DFT results

formula	space group	case	functional	remark	result
TiTaB3	Cmcm	-	DFT (PBEsol)	-	density of states within about 0.4 eV of the Fermi level 0.178 states/eV per atom
Rh2O3(II)-type Fe2O3	Pbcn	C substituting for O (site 1 of 2), 1 in 24	DFT (PBEsol)	doubtful: the moment doesn't fit the electron count, so bands are partly filled on this k-mesh	density of states within about 0.4 eV of the Fermi level 0.795 states/eV per atom; spin polarisation near the Fermi level -76.25 %; net spin moment of the cell 17.88 μB; largest spin moment on one atom 1.339 μB
PtNi2Al3	P4/mmm	Ga_Al (14-fold site), substituted fraction x = 1/12	HISS	-	density of states within about 0.4 eV of the Fermi level 0.281 states/eV per atom
VAg4	Fmmm	-	HSE06 hybrid DFT	doubtful: a missing or small moment may come from starting with too little spin, or none	density of states within about 0.4 eV of the Fermi level 0.555 states/eV per atom
Gd3GaO	C222	Cd_Ga, substituted fraction x = 1/6	r2SCAN meta-GGA	-	density of states within about 0.4 eV of the Fermi level 0.509 states/eV per atom; spin polarisation near the Fermi level 0.86 %; net spin moment of the cell 0.236 μB; largest spin moment on one atom 7.101 μB
Y6Ga2Al	P-62m	neutral Al_Y (11-fold site), 27-atom simulation cell	DFT (PBEsol)	-	density of states within about 0.4 eV of the Fermi level 1.120 states/eV per atom
Zr8C3N2	C2/m	neutral C vacancy (site 1 of 2), 26-atom cell	r2SCAN meta-GGA	-	density of states within about 0.4 eV of the Fermi level 0.507 states/eV per atom
Na2ScRuO6	I4/mmm	-	OFR2	-	density of states within about 0.4 eV of the Fermi level 0.384 states/eV per atom
Co2NiAl	P4/mmm	-	optB88-vdW	-	density of states within about 0.4 eV of the Fermi level 1.134 states/eV per atom; spin polarisation near the Fermi level -61.22 %; largest spin moment on one atom 1.327 μB
La8IrRuZn6	Cmmm	-	DFT (PBEsol)	-	density of states within about 0.4 eV of the Fermi level 0.783 states/eV per atom
calcium nickel nitride	P4_2/mmc	-	r2SCAN+rVV10	-	density of states within about 0.4 eV of the Fermi level 0.461 states/eV per atom
TaSn3S4Se4	Pm	-	HSE06+D3(BJ)	-	density of states within about 0.4 eV of the Fermi level 0.184 states/eV per atom
Ta9Ni2S6	P-62m	Se_S (4-fold site), x_Se = 16.7%	r2SCAN+SOC	-	density of states within about 0.4 eV of the Fermi level 0.455 states/eV per atom
CrB-type zirconium monosilicide	-	In_Si, substituted fraction x = 1/12	HSE06 hybrid DFT	-	density of states within about 0.4 eV of the Fermi level 0.254 states/eV per atom
Ti4VAl2C3	R-3m	-	DFT (PBEsol)	-	density of states within about 0.4 eV of the Fermi level 0.372 states/eV per atom
A15 Ta3Au	Pm-3n	-	r2SCAN meta-GGA	-	density of states within about 0.4 eV of the Fermi level 1.079 states/eV per atom